| Crystal | Symmetry | Functional | Result |
|---|---|---|---|
| TaSi | P$\bar{6}$m2 | LDA | unit-cell volume (Z = 1) 30.71 Å³ |
| RhPt$_{7}$O$_{15}$F | P3$_{1}$ | B3LYP | unit-cell volume (72 atoms) 734.4 Å³ |
| Zr$_{2}$NiS$_{4}$ | C2/m | r²SCAN | unit-cell volume (14 atoms) 258.2 Å³; volume per atom 18.44 Å³ |
| SnZn$_{3}$CdO$_{6}$ | R3m | PBEsol0+SOC | unit-cell volume (hexagonal axes, 33 atoms) 403.8 Å³ |